- amorphous 53.8Al$_{2}$O$_{3}$-36.9ZrO$_{2}$-9.2SiO$_{2}$ (mol%): r2SCAN+rVV10 (remark: a learned potential made the glass; this method failed its lab check; its conductivities tend to be low) diffuson thermal conductivity (Allen-Feldman) at 300 K 1.18 W/m-K, thermal diffusivity (300 K) 0.490 mm²/s
- Ag$_{3}$VS$_{4}$ (space group Pmn2$_{1}$), p-type carriers: HSE06 with spin–orbit coupling thermoelectric power (TEP) at 900 K with doping of 1e+18 per cubic centimetre 657 μV K⁻¹, thermoelectric power (TEP) at 900 K with doping of 1e+19 per cubic centimetre 463 μV K⁻¹, thermoelectric power (TEP) at 900 K with doping of 1e+20 per cubic centimetre 271 μV K⁻¹, thermoelectric power (TEP) at 900 K with doping of 1e+21 per cubic centimetre 111 μV K⁻¹
- NaBeSb (space group P6$_{3}$/mmc), conduction electrons: r2SCAN with spin–orbit coupling (remark: The undoped crystal's own electrons and holes change the coefficient by 10 μV/K or more up to 10¹⁸ per cm³ at 900 K, and the second set's often at heavier doping and lower temperature too. Those values hang on the gap, and on giving electrons and holes the same relaxation time. r2SCAN usually makes a gap too narrow. HSE06 gives these bands a gap of 1.27 eV) thermoelectric power (TEP) at 300 K with doping of 1e+18 per cubic centimetre -592 μV K⁻¹, thermoelectric power (TEP) at 300 K with doping of 1e+19 per cubic centimetre -394 μV K⁻¹, thermoelectric power (TEP) at 300 K with doping of 1e+20 per cubic centimetre -204 μV K⁻¹, thermoelectric power (TEP) at 300 K with doping of 1e+21 per cubic centimetre -77 μV K⁻¹
- CsAgZnS$_{2}$ (space group Cmme): r2SCAN+rVV10 V$_{zz}$ at the Zn nucleus 1.52 ×10²¹ V/m², quadrupole asymmetry parameter for zinc 0.19, absolute value of the nuclear quadrupole coupling constant of zinc 4.47 MHz, highest nuclear quadrupole resonance frequency of zinc 1.33 MHz, V$_{zz}$ at the S nucleus 2.97 ×10²¹ V/m², quadrupole asymmetry parameter for sulfur 0.08
- Zr$_{3}$Co$_{2}$Zn$_{3}$ (space group P-62m): DFT (r2SCAN) imaginary part of the interband dielectric function at 0.5 eV 88, imaginary part of the interband dielectric function at 0.75 eV 60, imaginary part of the interband dielectric function at 1 eV 39, imaginary part of the interband dielectric function at 1.25 eV 26, imaginary part of the interband dielectric function at 1.5 eV 26, imaginary part of the interband dielectric function at 2 eV 24
- LiNbO3-type ZnTiO$_{3}$ (space group R3c): DFT (PBEsol) theoretical energy band gap 2.8 eV; vs lab value: ZnTiO3 (R-3): band gap = 3.06 eV
- YInSe$_{3}$ (space group R3m): hybrid DFT (HSE06) theoretical energy band gap 1.5 eV
- YPdGa$_{6}$ (space group P4/mmm): DFT (r2SCAN) C$_{11}$ 106 GPa, C$_{12}$ 73.8 GPa, C$_{13}$ 81.2 GPa, C$_{33}$ 125 GPa, C$_{44}$ 23.7 GPa, C$_{66}$ 16.0 GPa
- ZrAuPdAl (space group F-43m): DFT (LDA) electronic DOS in a window of about ±0.2 eV centered on the Fermi energy 0.443 states/eV per atom, mean Fermi speed 5.716 10⁵ m/s
- Ta$_{2}$V$_{3}$Cr (space group R-3m): AM05 volume 14 Å³/atom
- GaN channel with an a-La$_{0.8}$Sc$_{0.2}$O$_{1.09}$N$_{0.27}$ dielectric: dielectric-dependent PBE0 (remark: a learned potential made the glass) theoretical insulator bandgap E$_{g}$ 3.640 eV
- MgH$_{2}$P$_{2}$O$_{7}$ (space group C2/c): DFT (r2SCAN) energy above the convex hull 0.0 meV atom⁻¹, cohesion energy 4.99 eV per atom, mass per unit volume 2.75 g/cm3
- BaMn$_{3}$Cr$_{4}$O$_{12}$ (space group Im-3): r2SCAN+U volume 10 Å³/atom
- Ag3Cu7 (space group Pmmm), (110) surface, 8.1 Å film: WC (remark: doubtful: it includes the strain energy of another functional's geometry) γ$_{surf}$ 1.5 J/m^2
- SrMg$_{2}$MoN$_{4}$ (space group Pmn2$_{1}$): DFT (r2SCAN) (remark: without LO-TO splitting) maximum zone-center phonon frequency (no LO-TO splitting) 896 cm^-1
- BN (space group P6$_{3}$/mmc), diffusion of interstitial C, hexagonal, 2- charge state: DFT (r2SCAN) migration energy in the (0 0 1) plane 0.95 eV, upper-bound migration barrier for 3D percolation 2.23 eV
- Li$_{2}$CaRuCl$_{8}$ (space group P-1): r2SCAN+rVV10 electron DOS effective mass 15 m_0, effective conduction band density of states (300 K) 1.4e+21 per cm³, CB1–CB2 separation within the CBM spin channel 0.10 eV, effective mass (holes) 5.7 m_0, hole DOS effective mass 7.5 m_0, N$_{v}$ at 300 K 5.1e+20 per cm³
- C$_{12}$H$_{9}$BrClN$_{3}$O$_{3}$ (space group Cc): r2SCAN+rVV10 m$_{e}$* 15.00 m_0
- YScO$_{3}$ (space group R32): PET-OMat-S (machine-learned potential) volume 13 Å³/atom
- MgCr4S8 (space group R3m): DFT (r2SCAN) saturation magnetisation μ_0M_s 0.49 T, Fermi-level spin polarization 98 %
- CaFe3Si2 (space group P6/mmm): DFT (r2SCAN) density of states at the Fermi energy 0.64 per eV per atom
- Cs$_{5}$Nb$_{2}$S$_{4}$Cl$_{9}$ (space group Immm), Se substituting for Cl, 8l site at (0, 0.25, 0.13): r2SCAN+rVV10 with HSE06 band edges (remark: further charges may be stable) unpaired-spin count for q = 0 1, unpaired-spin count for q = -1 0.00
- Pb$_{4}$CdSe$_{2}$Te$_{3}$ (space group R3m): DFT (LDA) (remark: without LO-TO splitting) maximum zone-center phonon frequency (no LO-TO splitting) 139 cm^-1
- Li$_{4}$Ni$_{3}$Mn(PO$_{4}$)$_{4}$ (space group Pm): r2SCAN+U shifted to the HSE06 gap static refractive index n(0) 1.70, high-frequency dielectric constant 2.90, optical constant n at 589 nm 1.72, optical birefringence (λ → ∞) 0.017, optical birefringence at 589 nm 0.017, Abbe's number 57
- NaBa4Sb3O12 (space group Im-3m), interstitial H: hybrid DFT (HSE06) (remark: further charges may be stable) trap level E$_{t}$ − E$_{v}$ (+/-) 3.43 eV, trap depth E$_{c}$ − E$_{t}$ (+/-) 0.15 eV
- SrHfO$_{3}$ (space group Imma): DFT (r2SCAN) percent change in lattice parameter a per 1% change in volume 0.36, axial strain ε$_{b}$ (%) at a volume strain of 1% 0.38, Δc/c$_{0}$ in percent at a ΔV/V$_{0}$ of 1% 0.26
- La3AgSiSe7 (space group P63), Se on Si's site: hybrid DFT (HSE06) trap level E$_{t}$ − E$_{v}$ (2+/+) 0.28 eV, trap depth E$_{c}$ − E$_{t}$ (2+/+) 2.08 eV, trap level E$_{t}$ − E$_{v}$ (+/0) 0.65 eV, trap depth E$_{c}$ − E$_{t}$ (+/0) 1.70 eV, trap level E$_{t}$ − E$_{v}$ (0/-) 1.55 eV, trap depth E$_{c}$ − E$_{t}$ (0/-) 0.81 eV
- ordered Sn$_{0.4}$Si$_{0.6}$ (space group Cm): DFT (PBEsol) lowest zone-center optical phonon frequency (negative if imaginary) 28.95 cm^-1
- ZB InAs: HSE06 with spin-orbit coupling difference between the direct and fundamental band gaps (HSE06+SOC) 0.00 eV, HSE06 energy gap without minus with spin-orbit interaction 0.13 eV
- La$_{2}$Zn$_{6}$Ge$_{3}$ (space group P-62m): DFT (r2SCAN) plasma frequency 1.39 eV, rms electron group velocity at E$_{F}$ 3.68 ×10⁵ m/s, ρ·λ 107 ×10⁻¹⁶ Ω m², smallest principal plasma frequency 1.28 eV, ħω_p (max) 1.59 eV, product of bulk resistivity and mean free path (ρ$_{0λ}$) along the optimal axis 90.0 ×10⁻¹⁶ Ω m²
- NaCl-type YbP: vdW-DF2 C33 137 GPa, C44 24.9 GPa, C66 24.9 GPa; vs lab value: C44 = 62 GPa (NaCl structure, single crystal, Brillouin scattering)
- NZP-type CaTi$_{4}$(PO$_{4}$)$_{6}$, conduction electrons: r2SCAN with spin–orbit coupling (remark: The electrons are so heavy that they may hop rather than move in bands, which the calculation assumes) thermoelectric power (TEP) at 300 K with doping of 1e+18 per cubic centimetre -803 μV K⁻¹, thermoelectric power (TEP) at 300 K with doping of 1e+19 per cubic centimetre -604 μV K⁻¹, thermoelectric power (TEP) at 300 K with doping of 1e+20 per cubic centimetre -406 μV K⁻¹, thermoelectric power (TEP) at 300 K with doping of 1e+21 per cubic centimetre -203 μV K⁻¹